Computed values

DD-RSH-CAM predicts that a carbon monovacancy (V_C) in Ho₂Si₄CN₆ (P2₁/c, no. 14) (remark: further charges may be stable; 4f levels left out) has a double acceptor level (2−/−) above Ev of 3.87 eV, a double acceptor level (2−/−) below Ec of 1.14 eV, a transition level (4−/2−) above Ev of 4.75 eV and a transition level (4−/2−) below Ec of 0.25 eV.

HSE06 hybrid DFT gives oxygen substituting for nitrogen (O_N) in ordered In₀.₅Al₀.₅N (Pmc2₁, no. 26) (at (0.5, 0.37, 0.15) on the 2b Wyckoff position) a donor level (0/+) above Ev of 2.48 eV and a donor level (0/+) below Ec of 0.03 eV.

DD-RSH-CAM predicts that nitrogen substituting for oxygen (N_O) in Ti₃Bi₆TeO₁₈ (P1, no. 1) (at (0.39, 0.36, 0.41), Wyckoff 1a) has a donor level (0/+) above Ev of 1.89 eV, a donor level (0/+) below Ec of 2.51 eV, an acceptor level (−/0) above Ev of 2.15 eV and an acceptor level (−/0) below Ec of 2.25 eV.

HSE06 hybrid DFT gives beryllium substituting for indium (Be_In) in c-indium oxide an acceptor level (−/0) above Ev of 1.14 eV and an acceptor level (−/0) below Ec of 1.46 eV.

r2SCAN+rVV10 with HSE06 band edges predicts that an antimony monovacancy (V_Sb) in Ga₂Ca₅Sb₆ (Pbam, no. 55) (site multiplicity 4, Wyckoff letter h, frac. coords 0.02 0.4 0.5) (remark: further charges may be stable) has a transition level (−/+) above Ev of 0.09 eV and a transition level (−/+) below Ec of 0.28 eV.

r2SCAN with HSE06 band edges predicts that fluorine substituting for sulfur (F_S) in ordered MgSe₀.₅S₀.₅ (P3m1, no. 156) has a donor level (0/+) above Ev of 3.02 eV, a donor level (0/+) below Ec of 0.83 eV, an acceptor level (−/0) above Ev of 3.39 eV and an acceptor level (−/0) below Ec of 0.46 eV.

HSE06 hybrid DFT gives aluminum substituting for zirconium (Al_Zr) in Zr₂ON₂ (P1, no. 1) (at (0.79, 0.32, 0.04), Wyckoff 1a) an acceptor level (−/0) above Ev of 0.55 eV and an acceptor level (−/0) below Ec of 2.10 eV.

HSE06 hybrid DFT gives a hydrogen interstitial (Hᵢ) in Al₂Se₃ (aluminum selenide) (Cc, no. 9) a transition level (−/+) above Ev of 1.44 eV and a transition level (−/+) below Ec of 1.45 eV.